Calculated properties

With SOGGA, we obtain for AgBi2Ca in P4/nmm a unit cell volume of 206.0 Å³ and a number of formula units Z of 2.
With SevenNet-0 (machine-learned potential), we obtain for MgMn3Ni8Sn4 in Pm-3m a unit cell volume of 224.7 Å³, a number of formula units Z of 1 and a volume per atom of 14.04 Å³.
Calculations on Dy2S5Zr in Pnma with r2SCAN yield a unit cell volume of 649.6 Å³, a number of formula units Z of 4 and a volume per atom of 20.30 Å³.
With rev-vdW-DF2, we obtain for L12 LuPd3 a unit cell volume of 66.62 Å³, a number of formula units Z of 1 and a volume per atom of 16.66 Å³.
With SevenNet-0 (machine-learned potential), we obtain for Ni3In2Te2 in R-3m a unit cell volume (hexagonal axes, Z = 3) of 410.1 Å³.
Calculations on CsNp2Rb3S6 in C2/m with r2SCAN+rVV10 yield a unit cell volume of 735.4 Å³ and a number of formula units Z of 2.
With r2SCAN+rVV10, we obtain for Ag2CdSnTe4 in I-42m a unit cell volume of 532.6 Å³ and a number of formula units Z of 2.
With rigid-ion Morse (force field), we obtain for GeO6Si2 in C2 a unit cell volume (18 atoms) of 247.3 Å³.
Calculations on Sc3Ru2Ir in P-3m1 with PET-OMat-S (machine-learned potential) yield a unit cell volume (Z = 2) of 199.2 Å³ and a volume per atom of 16.60 Å³.
Calculations on FeTiSiO5 in C2/c with r2SCAN yield a unit cell volume of 362.9 Å³ and a number of formula units Z of 4.
Calculations on Cd4S3Se in Amm2 with PBEsol yield a unit cell volume of 429.6 Å³ and a number of formula units Z of 2.
Calculations on AsIn2Sb in P-4m2 with PBEsol yield a unit cell volume of 124.3 Å³ and a number of atoms in the cell of 4.
Calculations on Ga2Te4Zn in I-42m with r2SCAN yield a unit cell volume of 428.8 Å³, a number of atoms in the cell of 14 and a volume per atom of 30.63 Å³.
Calculations on Hg3S2Se2Zn in P3m1 with vdW-DF yield a unit cell volume of 221.8 Å³ and a number of formula units Z of 1.
With r2SCAN+rVV10, we obtain for Ni3Ta in P63/mmc a unit cell volume of 94.94 Å³, a number of formula units Z of 2 and a volume per atom of 11.87 Å³.
Calculations on As in Cmmm with PBE yield a unit cell volume (4 atoms) of 87.00 Å³.
Calculations on Al2CdGa6Pd6 in R-3 with optPBE-vdW yield a unit cell volume (hexagonal axes) of 778.5 Å³ and a number of atoms in the cell of 45.
With PBEsol, we obtain for B2 PuSe a unit cell volume of 43.46 Å³, a number of atoms in the cell of 2 and a volume per atom of 21.73 Å³.
Calculations on InPdRu2Sc4 in R-3m with r2SCAN yield a unit cell volume (hexagonal axes, 24 atoms) of 430.8 Å³.
Calculations on Mg3S2Se3TeZn3 in Cm with r2SCAN yield a unit cell volume (24 atoms) of 582.6 Å³.
Calculations on BiGeSbSe4 in I-4m2 with MACE-MPA-0 (machine-learned potential) yield a unit cell volume (Z = 2) of 386.5 Å³.
With PBEsol, we obtain for CeNiSn in P63/mmc a unit cell volume (Z = 2) of 126.5 Å³.
With PBEsol, we obtain for GaInN2 in P-4m2 a unit cell volume of 54.16 Å³ and a number of formula units Z of 1.
With r2SCAN, we obtain for AlLiSe4Zn2 in I-42m a unit cell volume (16 atoms) of 365.1 Å³.
With r2SCAN, we obtain for As2Ca3CdSe2Zn in R3m a unit cell volume (hexagonal axes) of 654.5 Å³, a number of atoms in the cell of 27 and a volume per atom of 24.24 Å³.
Calculations on Cd3HgS4 in R3m with HSE06 yield a unit cell volume (hexagonal axes, 24 atoms) of 616.4 Å³.
With PBE, we obtain for Ge2Ni in P-3m1 a unit cell volume of 46.70 Å³ and a number of atoms in the cell of 3.
With r2SCAN, we obtain for Ca2Ge4Sc3 in Pnma a unit cell volume of 780.8 Å³, a number of atoms in the cell of 36 and a volume per atom of 21.69 Å³.
Calculations on La2Hg3O6 in R-3c with r2SCAN yield a unit cell volume (hexagonal axes) of 1554 Å³ and a number of formula units Z of 6.
Calculations on Ta2Ti3C2N3 in P-6m2 with r2SCAN+D3(BJ) yield a unit cell volume of 104.3 Å³, a number of atoms in the cell of 10 and a volume per atom of 10.43 Å³.
Calculations on Ge4Pd3PtTi4 in P-43m with HSE06 yield a unit cell volume (12 atoms) of 206.2 Å³ and a volume per atom of 17.18 Å³.
With r2SCAN+rVV10, we obtain for BiPd2Te in P-6m2 a unit cell volume of 87.44 Å³, a number of atoms in the cell of 4 and a volume per atom of 21.86 Å³.